We ran HSE06 on TaW2CN2 (Amm2) (remark: doubtful: it includes the strain energy of another functional's geometry) and found that its ΔH$_{f}$ is -0.4 eV atom⁻¹.
When Cs$_{4}$Mg$_{2}$SnSi (Amm2, #38) is calculated with mBEEF, the ΔH$_{f}$ is -0.1 eV atom⁻¹.
We ran r2SCAN on La3Ga11 (Immm) and found that its ΔH$_{f}$ is -0.6 eV atom⁻¹.
When Y$_{5}$RhPt$_{2}$ (Pbam, #55) is calculated with r2SCAN, the ΔH$_{f}$ is -0.9 eV atom⁻¹.
We ran r2SCAN on CmP$_{3}$O$_{9}$·3H$_{2}$O (P-6, #174) and found that its ΔH$_{f}$ is -2.0 eV atom⁻¹.
When Cs$_{2}$K$_{2}$NaReO$_{6}$ (C2/m, #12) is calculated with r2SCAN, the ΔH$_{f}$ is -1.8 eV atom⁻¹.
When Ti$_{3}$Au$_{2}$Ga (P4/mmm, #123) is calculated with r2SCAN, the ΔH$_{f}$ is -0.5 eV atom⁻¹.
When YZrPt$_{4}$Al$_{2}$ (P-6m2, #187) is calculated with HSE06 (remark: doubtful: it includes the strain energy of another functional's geometry), the ΔH$_{f}$ is -1.3 eV atom⁻¹.
We ran r2SCAN on Lu2IrGe2 (C2/m) and found that its ΔH$_{f}$ is -1.0 eV atom⁻¹.
We ran r²SCAN+rVV10 on PtAlTe4 (C2/m) and found that its ΔH$_{f}$ is -0.4 eV atom⁻¹.
We ran r²SCAN+rVV10 on HgSe (P6$_{3}$/m, #176) and found that its ΔH$_{f}$ is -0.1 eV atom⁻¹. In the lab, HgSe (F-43m) shows a formation enthalpy of -10.4 kcal/mol (298 K).
When ScTiAu$_{2}$ (P4/mmm, #123) is calculated with PET-OMat-S (machine-learned potential), the ΔH$_{f}$ is -0.6 eV atom⁻¹.
When Y3Pd7Au2 (P4/mmm) is calculated with r²SCAN+rVV10, the ΔH$_{f}$ is -0.9 eV atom⁻¹.
When Y$_{2}$MgF$_{8}$ (C2/m, #12) is calculated with r2SCAN, the ΔH$_{f}$ is -4.3 eV atom⁻¹.
When Mn$_{4}$C$_{3}$N (P-6m2, #187) is calculated with r2SCAN, the ΔH$_{f}$ is 0.2 eV atom⁻¹.
When Ti$_{2}$V(PO$_{4}$)$_{3}$ (R-3c, #167) is calculated with r²SCAN+U, the ΔH$_{f}$ is -2.8 eV atom⁻¹.
When AlNbMoO$_{7}$ (P2$_{1}$2$_{1}$2, #18) is calculated with r²SCAN+rVV10, the ΔH$_{f}$ is -2.7 eV atom⁻¹.
We ran r2SCAN on BaRu$_{4}$Si$_{4}$ (P4$_{2}$/n, #86) and found that its ΔH$_{f}$ is -0.6 eV atom⁻¹.
We ran r2SCAN on Ba$_{2}$GaSbO$_{6}$ (Fm-3m, #225) and found that its ΔH$_{f}$ is -2.4 eV atom⁻¹.
When SrMgAg2Ga (Imm2) is calculated with r2SCAN, the ΔH$_{f}$ is -0.3 eV atom⁻¹.
When Cu2CdSiSeSTe2 (P1) is calculated with LDA, the ΔH$_{f}$ is -0.3 eV atom⁻¹.
When KIBr2 (P63/mmc) is calculated with r2SCAN, the ΔH$_{f}$ is -1.2 eV atom⁻¹.
When KCeBr$_{5}$ (C2/c, #15) is calculated with r²SCAN+rVV10, the ΔH$_{f}$ is -1.8 eV atom⁻¹.
When Ba$_{2}$PdPt$_{3}$ (R-3m, #166) is calculated with r2SCAN, the ΔH$_{f}$ is -0.8 eV atom⁻¹.
When Sr$_{3}$Lu$_{4}$O$_{9}$ (R3, #146) is calculated with r2SCAN, the ΔH$_{f}$ is -3.5 eV atom⁻¹.
We ran r²SCAN+rVV10 on ordered K$_{0.2}$Na$_{0.8}$Br (C2/m, #12) and found that its ΔH$_{f}$ is -1.8 eV atom⁻¹.
When Lu5Sn3 (P63/mcm) is calculated with MACE-MPA-0 (a learned potential that was trained on PBE), at its own relaxed structure and not DFT's, the ΔH$_{f}$ is -0.7 eV atom⁻¹.
We ran r²SCAN+rVV10 on C$_{14}$H$_{22}$Cd$_{2}$N$_{6}$O$_{12}$ (P-1, #2) and found that its ΔH$_{f}$ is -0.4 eV atom⁻¹.
When LaRhPtIn (P-3m1, #164) is calculated with r2SCAN, the ΔH$_{f}$ is -0.8 eV atom⁻¹.
We ran SCAN on Ga$_{2}$SnGeS$_{6}$ (Fdd2, #43) and found that its ΔH$_{f}$ is -0.6 eV atom⁻¹.
When MgGa$_{2}$Te$_{4}$ (I-4, #82) is calculated with r²SCAN+rVV10, the ΔH$_{f}$ is -0.6 eV atom⁻¹.
We ran r2SCAN on YCo$_{2}$Ga$_{3}$ (Cmcm, #63) and found that its ΔH$_{f}$ is -0.4 eV atom⁻¹.